Calculated properties

PET-OMat-S (machine-learned potential) run on Ag1 Cl3 K1 (R-3c) finished: unit cell volume (hexagonal axes, Z = 6) = 795.2 Å³
GGA-PBEsol run on Ge1 Si1 Sn2 (Cm) finished: unit cell volume (8 atoms) = 174.8 Å³
GGA-PBEsol run on Ag1 Cl6 Na2 Sc1 (R-3) finished: unit cell volume (hexagonal axes, Z = 3) = 714.5 Å³
GGA-PBEsol run on Mg1 O6 Sc2 Sn1 (P-6m2) finished: unit cell volume (Z = 1) = 119.5 Å³
SevenNet-0 (machine-learned potential) run on Ba2 O1 Se1 (P4/nmm) finished: unit cell volume (8 atoms) = 245.9 Å³, volume per atom = 30.73 Å³
MACE-MPA-0+D3(BJ) (machine-learned potential) run on C3 Ge1 Si2 (P3m1) finished: unit cell volume = 131.0 Å³, number of formula units Z = 2
r2SCAN+D3(BJ) run on CuCl2 (P4/mmm) finished: unit cell volume = 74.38 Å³, number of formula units Z = 1
HSEsol run on inverse spinel iron orthotitanate (Imma) finished: unit cell volume = 301.3 Å³, number of formula units Z = 4
HSE run on Ru1 Ti1 V2 (Immm) finished: unit cell volume = 109.8 Å³, number of formula units Z = 2, volume per atom = 13.72 Å³
GGA-PBEsol run on Ga1 Ni1 S8 W4 (F-43m) finished: unit cell volume = 947.3 Å³, number of atoms in the cell = 56
r2SCANh run on Ca8 Ge15 Hg1 O40 (Pm) finished: unit cell volume = 699.5 Å³, number of formula units Z = 1, volume per atom = 10.93 Å³
r2SCAN+rVV10 run on Ba2MgSb2 (Ibam) finished: unit cell volume = 748.8 Å³, number of formula units Z = 4, volume per atom = 37.44 Å³